Computed values

Formula; Space group; System; Theory; Remark; Result
amorphous Si0.7Zr0.3O2 on monolayer MoS2; -; -; r2SCAN with hybrid band edges; "a learned potential made the glass; this method failed its lab check"; "conduction-edge offset (barrier for electrons) 2.705 eV; valence-edge offset (barrier for holes) 3.397 eV"
calcium silver scandium selenide (CaAgScSe3); Cmcm; -; r2SCAN meta-GGA; -; "electron density-of-states effective mass 1.0 m₀; conduction-band effective DOS at 300 K 2.6e+19 cm⁻³; energy of the next conduction band above the lowest one 0.03 eV; m_h* 0.72 m₀; density of states effective mass of holes 1.1 m₀; effective valence band density of states (300 K) 2.7e+19 cm⁻³"
sodium cerium yttrium selenide (Na2CeYSe4); P2/m; -; r2SCAN+rVV10 shifted to the HSE06 gap; -; "direct optical absorption onset E_onset at 1 μm⁻¹ 2.91 eV; calculated E_onset − E_g 0.18 eV; direct optical absorption onset E_onset at 10 μm⁻¹ 4.98 eV; direct optical absorption coefficient α at λ = 589 nm 0.00 per μm; maximum theoretical PV efficiency for a 0.5-micrometer-thick absorber (direct absorption only) 4.3 %"
Sc-Co-Ag compound Sc3CoAg2; P4/mmm; constrained to the Sc3CoCu2 lattice; PBEsol+DMFT; -; "maximum long-time d-shell magnetic moment in the paramagnetic phase 0.265 μ_B; maximum instantaneous local moment of a d shell 1.418 μ_B; quasiparticle mass renormalisation 1.117"
cerium iron indium sulfide (Ce3FeInS7); P6_3; -; r2SCAN meta-GGA; -; "V_zz at the Fe nucleus 14.9 ×10²¹ V/m²; η of the EFG at Fe 0.21; V_zz at the In nucleus -2.61 ×10²¹ V/m²; η of the EFG at In 0.21; magnitude of C_Q(In) 48.7 MHz; highest nuclear quadrupole resonance frequency of indium 8.08 MHz"
Sr2CoRu3Si4; P-4m2; -; r2SCAN meta-GGA; -; average interband ε₂ between 800 and 2500 nm 22
cubic hafnium oxide (110) covered by monoclinic CuAl (11-2); -; -; r2SCAN+rVV10; this method failed a lab check: work of separation; work of separation 1.81 J m-2
potassium lithium magnesium sulfide (KLiMgS2); I-4m2; -; LAK; -; calculated E_g 4.15 eV
Co3Fe2Pt; P3m1; -; DFT-LDA; -; magnetic moment 1.75 μB/atom
yttrium nickel boride (Y3Ni19B10); C2/m; interstitial Cl (Cl_i); r2SCAN meta-GGA; -; "binding energy E_b of one inserted Cl atom -2.64 eV; relaxation volume of one Cl interstitial 15.3 Å³; Δμ_tot of the cell upon incorporation of a single Cl atom 0.00 μ_B"
Sc5Sb; Cmmm; -; r2SCAN meta-GGA; -; "CIELAB lightness L* 72; color coordinate a* 2; b* coordinate in CIELAB colour space 4; CIELAB chroma 5"
Tl3WBr6; P21/c; -; r2SCAN+U+rVV10; -; "thallium 6s occupation number per atom 1.9; occupied Tl 6s band center relative to the valence band maximum -3.89 eV; thallium 6p occupation number per atom 0.8; tungsten 5d occupation number per atom 4.5; occupied W 5d band center relative to the valence band maximum -2.59 eV; bromine 4p occupation number per atom 5.4"
CsO2 (cesium superoxide); C2/m; -; r2SCAN meta-GGA; -; "hole effective mass at 3° from the normal to the bc plane 3.1 m₀; hole effective mass at 3 degrees from the crystallographic c direction 7.3 m₀; b-axis hole mass m_h,b 8.4 m₀"
barium strontium platinum germanide (BaSrPtGe); R3m; Al atom occupying a Ge lattice site (Al_Ge), 1 out of 7; PET-OMat-S (machine-learned potential); -; substitution energy E_sub 0.18 eV
CaHfSi2O7; C2; (001) surface, ending in half a plane of O over Si, from the bulk band edges; r2SCAN meta-GGA; -; surface EA 4.75 eV
MgCN2; R-3m; Al on Mg's site, in the growth that favours it most; r2SCAN with HSE06 band edges; -; "defect formation energy at the valence band maximum (q = +1) -0.37 eV; defect formation energy at the valence band maximum (q = 0) 3.09 eV; defect formation energy at the valence band maximum (q = -1) 6.92 eV; defect formation energy at the valence band maximum (q = -2) 11.70 eV; defect formation energy at the valence band maximum (q = -3) 16.86 eV"